Simulation summary

When Ir1 Sc1 Ti1 (space group Pnma) is calculated with DFT-r2SCAN, the calculated band gap is 0.0 eV.

When ZnB4S7 (space group C2) is calculated with DD-RSH-CAM with spin-orbit coupling, the calculated band gap is 3.7 eV.

When Ba2 La1 Nb1 O6 (space group R-3) (under biaxial strain of +0.8% in the (0001) plane) is calculated with DFT-HSE06, the calculated band gap is 4.6 eV.

We ran GW (G0W0@HSE06) on Ag1 K1 O2 (space group Cmcm) and found that its calculated band gap is 3.7 eV.

We ran DD-RSH-CAM with spin-orbit coupling on O2 Sr1 (space group R-3) and found that its calculated band gap is 6.4 eV.

When Al2 Ca1 O4 (space group P21/m) is calculated with DD-RSH-CAM, the calculated band gap is 8.8 eV.

When Ag2CdGeTe3S (space group P1) is calculated with DFT-PBEsol (remark: doubtful: the gap is so narrow that the bands may be crossed or inverted), the calculated band gap is 0.1 eV.

We ran DFT-HSE06 on As1 Ba1 Ga1 (space group Cm) and found that its calculated band gap is 0.6 eV.

We ran HSE12s on the (11-20) face of B4 Ti1 Zr1 (space group P6/mmm) (slab thickness = 4.6 Å) and found that its calculated band gap is 0.0 eV.

When Cr2 Nb1 Se6 (space group C2/m) is calculated with DFT-HSE06, the calculated band gap is 0.0 eV.

We ran DFT-r2SCAN on Mo1 V4 W4 (space group I4/mmm) and found that its calculated band gap is 0.0 eV.

We ran DFT-HSE06 on F6 H1 Ru1 Tl1 (space group P1) and found that its calculated band gap is 2.7 eV.

We ran DFT-HSE06 on NaFeP2O7-II and found that its calculated band gap is 4.1 eV.

When Ga3 Na3 O8 V1 (space group C2/m) is calculated with r2SCAN+U, the calculated band gap is 1.4 eV.

When Pb1 Te2 Zn1 (space group R3m) (under biaxial strain of +2% in the (0001) plane) is calculated with evGW0@r2SCAN, the calculated band gap is 1.2 eV.

When FeNiCuGe2 (space group Pmma) is calculated with DFT-r2SCAN, the calculated band gap is 0.0 eV.